DFT results

Sr2HfIrO6 [Fm-3m] by DFT (r2SCAN) => formation energy -2.73 eV/atom